With r²SCAN, we obtain for Ca$_2$IrPt$_3$Si$_4$ (space group P-4m2, no. 115) a density of electronic states at ε$_F$ of 0.29 per eV per atom.
With r²SCAN, we obtain for PtCuAuZn (space group Pmmm, no. 47) a density of electronic states at ε$_F$ of 0.19 per eV per atom.
With r²SCAN, we obtain for FeRuPt$_{14}$ (space group Amm2, no. 38) a density of electronic states at ε$_F$ of 1.31 per eV per atom.
With r²SCAN, we obtain for Ta$_6$MoFe (space group I4/mmm, no. 139) a density of electronic states at ε$_F$ of 0.68 per eV per atom.
Calculations on Mg$_4$As$_3$ (space group I-43d, no. 220) with r²SCAN yield a density of electronic states at ε$_F$ of 0.83 per eV per atom.
Calculations on Hf$_2$Zr$_3$Zn$_3$ (space group Immm, no. 71) with r²SCAN yield a density of electronic states at ε$_F$ of 0.59 per eV per atom.
With r²SCAN, we obtain for PdAg$_3$Au$_2$ (space group P6/mmm, no. 191) a density of electronic states at ε$_F$ of 0.28 per eV per atom.
With r²SCAN, we obtain for Sc$_3$Au$_4$Zn$_2$ (space group Amm2, no. 38) a density of electronic states at ε$_F$ of 0.69 per eV per atom.